Computed values

formula	space group	method	result
InVF3	C2/m	r2SCAN+U+rVV10	conventional cell volume (20 atoms) 331.6 Å³; volume per atom 16.58 Å³
MnCoZrSi2	I-4m2	SOGGA	conventional cell volume 135.1 Å³; number of atoms in the cell 10; volume per atom 13.51 Å³
WC-type tantalum nitride	-	AM05	conventional cell volume (2 atoms) 21.20 Å³; volume per atom 10.60 Å³
Ca2Ge3O8	C2/m	SevenNet-0 (machine-learned potential)	conventional cell volume 314.7 Å³; number of formula units Z 2
Ge6Se5Te	C2/m	r²SCAN	conventional cell volume 563.3 Å³; number of formula units Z 2
KLaS2	R-3m	r²SCAN	conventional cell volume (hexagonal axes) 350.0 Å³; number of formula units Z 3; volume per atom 29.17 Å³
Mg3Y	Pm-3m	WC	conventional cell volume (4 atoms) 99.28 Å³
Sc8As4Se3	C2/m	r²SCAN	conventional cell volume 639.6 Å³; number of atoms in the cell 30; volume per atom 21.32 Å³
Ba2CdSb2	Ibam	r2SCAN+rVV10	conventional cell volume 752.4 Å³; number of atoms in the cell 20
K2Ca2(SO4)3	P2_13	r²SCAN	conventional cell volume 1151 Å³; number of formula units Z 4
ScZr2ICl6	P312	r2SCAN+rVV10	conventional cell volume (Z = 2) 532.6 Å³; volume per atom 26.63 Å³
PdNi2Sn	P4/mmm	HSE06	conventional cell volume 54.88 Å³; number of formula units Z 1
lithium antimonate (LiSbO3)	Pnna	r²SCAN	conventional cell volume 216.6 Å³; number of formula units Z 4
Y2Au3Si	R-3m	PET-OMat-S (machine-learned potential)	conventional cell volume (hexagonal axes) 366.2 Å³; number of atoms in the cell 18; volume per atom 20.34 Å³
Pd6InSb	P4/mmm	r²SCAN	conventional cell volume (8 atoms) 128.6 Å³; volume per atom 16.07 Å³
BaPbNb2O6	P4mm	MACE-MPA-0 (machine-learned potential)	conventional cell volume (Z = 1) 141.8 Å³
K2Mn(SO4)2·2H2O	P-1	BEEF-vdW	conventional cell volume 487.9 Å³; number of formula units Z 2; volume per atom 12.84 Å³
Na6ZrO5	I4mm	HSE06	conventional cell volume 319.0 Å³; number of formula units Z 2
CdZnS2	Ima2	MACE-MPA-0 (machine-learned potential)	conventional cell volume 739.0 Å³; number of atoms in the cell 32
Ag3InGa2Te6	I-4	HSE06+D3	conventional cell volume (Z = 4) 1452 Å³
MgH2	Pnma	PET-OMAD-S (machine-learned potential)	conventional cell volume 97.29 Å³; number of atoms in the cell 12; volume per atom 8.107 Å³
TaNbNi6	Pmm2	r²SCAN	conventional cell volume 96.08 Å³; number of formula units Z 1
Cs2MgGe3Se8	P2_12_12_1	BEEF-vdW	conventional cell volume 1968 Å³; number of formula units Z 4; volume per atom 35.14 Å³
CrVSe2Cl2	Pmm2	r2SCAN+rVV10	conventional cell volume (Z = 1) 129.4 Å³
tetragonal SrHfO3	I4/mcm	r²SCAN	conventional cell volume 271.7 Å³; number of atoms in the cell 20
Cd4SnSiO8	F-43m	rMS-RPBEl	conventional cell volume 748.0 Å³; number of atoms in the cell 56; volume per atom 13.36 Å³
Ta3ZnN	Cmcm	r²SCAN	conventional cell volume 283.0 Å³; number of atoms in the cell 20
RhNiGa9	Pc	GGA-PBE	conventional cell volume (Z = 2) 363.7 Å³
Cr3O8	C2/m	r2SCAN+U+rVV10	conventional cell volume (Z = 2) 273.0 Å³
Cs2PdCdBr6	I4/mmm	LAK	conventional cell volume 698.8 Å³; number of formula units Z 2
AuNiF6	P3	GGA-PBEsol	conventional cell volume (Z = 3) 311.0 Å³
nickel disilicide (NiSi2)	Fm-3m	GGA-PBEsol	conventional cell volume (12 atoms) 156.4 Å³; volume per atom 13.03 Å³